GGA-PBEsol gives As2SeO6 [Ccce] an onset energy of strong light absorption (abs. coeff. 10/μm) of 2.558 eV, a reflectance (589 nm) of 27.19 %, a 589 nm refractive index of 3.179, an optical constant k at λ = 589 nm of 0.028, a 193 nm refractive index of 1.670 and an optical constant k at λ = 193 nm of 1.828.
r²SCAN gives amorphous Zn75Sn16In9 oxide (remark: a learned potential made the glass) a total dielectric constant (electronic + ionic) of 13.818.
r2SCAN, against HSE06's band edges gives Al on Si's site in Zn12Sn5Si7N24 [P1] an acceptor level above the VBM of 0.47 eV and a deepest defect level measured from the nearest band edge of 0.47 eV.
PET-OMat-S (machine-learned potential) gives ordered Mg0.25Hg0.75S0.625Se0.375 [P3m1] (remark: without LO-TO splitting) an ω_max(Γ) of 345 cm^-1.
r²SCAN predicts that LaAg6Si2 [P4/mmm] has a density of states at the Fermi level of 0.33 per eV per atom.
r²SCAN predicts that MgCrPaO6 [C2] has an electron effective mass me* at 5° from a of 1.3 m_e, a me* at 5° from the ab-plane normal of 6.3 m_e and an electron effective mass along b of 9.2 m_e.
r²SCAN predicts that a (230) slab of ordered In0.75Ga0.25N [Pmn2_1] has a surface formation energy of 1.59 J m⁻².
r2SCAN+rVV10 gives the interface between Cu(001) and RuSi(110) (caesium chloride structure) an ideal work of separation of 3.14 J m⁻², a work of adhesion Wad (at most 2γ_metal) of 3.14 J m⁻², a contact angle θ of 56 ° and an interfacial separation of 2.06 Å.
HSE predicts that Cs2K2Cd3O5 [P-1] has a computed energy band gap of 2.60 eV.
r²SCAN predicts that Y2Ru3IrGe4 [P-4m2] has a ⟨V_Bader⟩(Y) of 15.4 Å^3, a ⟨V_Bader⟩(Ru) of 19.0 Å^3, a ⟨V_Bader⟩(Ir) of 21.9 Å^3 and a ⟨V_Bader⟩(Ge) of 16.6 Å^3.
r²SCAN predicts that Mg2Ag5 [C2/c] has a bulk elastic modulus of 84 GPa.
r²SCAN predicts that Nb3Si5C8 [P3m1] (+1.2% uniaxial strain parallel to [1-100]) has a density of states within about 0.4 eV of the Fermi energy of 0.324 states/eV per atom, an E_strained − E_unstrained of 1.857 meV atom⁻¹ and a uniaxial stress (tension positive) of 4.264 GPa.
r²SCAN gives Al2SnO5 [C2/c] an atomic volume of 10.0 Å3/atom.
r2SCAN+rVV10, with independent particles predicts that Hf2Sb3Te [Pnnm] has a film extinction coefficient at 248 nm of 3.00 and a film refractive index at 248 nm of 2.15.
r2SCAN+rVV10 gives SnSbS2Cl [P2_1/m] a conduction-band effective mass of 0.31 m_e.
GGA-PBEsol gives Ba3Mg4La [P4/mmm] an E_f of -0.06 eV/atom.
r²SCAN predicts that LaPd2Au4 [I4/mmm] has a bulk elastic modulus of 130 GPa.
GGA-PBEsol predicts that B2 FeCo [Pm-3m] has a minority-spin electron-phonon coupling constant λ of 0.66 and a λtr (minority spin) of 0.67.
r²SCAN gives Ta2MnFe3 [R-3m] a maximum local magnetic moment of 2.28 Bohr magnetons, a μ0M of 1.09 T, an abs((N_↑ − N_↓)/(N_↑ + N_↓)) at EF of 15 % and an E(lowest non-FM order) − E(FM) of 28 meV per magnetic atom.
r2SCAN + spin-orbit coupling predicts that SmIrSi3 [I4mm] (remark: The undoped crystal's own electrons and holes change the coefficient by 10 μV/K or more up to 10²¹ per cm³ at 300 K, up to 10²¹ at 600 K and up to 10²¹ at 900 K, and the second set's often at heavier doping and lower temperature too. Those values hang on the overlap, and on giving electrons and holes the same relaxation time. In the DFT code and without spin-orbit coupling, HSE06 gives these bands no gap) has a Seebeck coefficient Sa of the undoped material at room temperature of 1 μV K⁻¹, a Seebeck coefficient Sa of the undoped material at 600 K of 2 μV K⁻¹, a Seebeck coefficient Sa of the undoped material at 900 K of 2 μV K⁻¹, an intrinsic Seebeck coefficient along the c axis at room temperature of 3 μV K⁻¹, an intrinsic Seebeck coefficient along the c axis at 600 K of 8 μV K⁻¹ and an intrinsic Seebeck coefficient along the c axis at 900 K of 12 μV K⁻¹.
r²SCAN gives AuSnF [C2] a bulk elastic modulus of 58 GPa.
r²SCAN predicts that B2 MnZn [Pm-3m] has a plasma frequency of 4.24 eV, a vF,rms of 5.07 ×10⁵ m/s and a ρ0λ product of 14.1 ×10⁻¹⁶ Ω m².
r2SCAN with HSE06 band edges predicts that N on O's site in Ca2BiVO6 [Cmc21] (site 4a at 0 0.05 0.32) has a N_unpaired (q = +2) of 1, a N_unpaired (q = +1) of 0.00 and a N_unpaired (q = -1) of 0.00.
r²SCAN predicts that the hydrogen interstitial paired with a substitutional chlorine impurity at the sulfur site (H(i)–Cl(S)) in 2H-molybdenum disulfide has a metastable (+2/+1) double donor level above the valence band of 0.33 eV and a metastable (+1/0) donor level above the valence band of 0.35 eV.